Computed values

crystal & symmetry & system & method & remark & linear CTE α$_{avg}$ (300 K) [ppm/K] & Grüneisen coefficient at a temperature of 300 K & constant-pressure heat capacity (Cp) at room temperature [J/(mol K)] & third-law entropy at 298.15 K [J/(mol K)] & measured \\
\hline
Sc6InSnC2 & Fm-3m & - & PET-OMAD-S (machine-learned potential) & - & 7.642 & 1.178 & 217.5 & 255.4 & - \\
SrCaZnN2 & Cmcm & - & GGA-PBEsol & - & 11.99 & 1.339 & 108.05 & 131.65 & - \\
rock-salt RbH & Fm-3m & - & PET-OMAD-S (machine-learned potential) & doubtful & 32.02 & 1.076 & 39.96 & 65.00 & - \\
B1 HfN & - & 3 GPa & PET-OMAD-S (machine-learned potential) & - & 5.663 & 1.560 & 39.22 & 44.12 & HfN (Fm-3m) at ambient pressure: heat capacity 39.4 J/(mol K) (298.15 K), standard entropy 45 J/(mol K) (298 K); HfN (fcc, Fm-3m) at ambient pressure: linear thermal expansion coefficient 6.9 10⁻⁶/K \\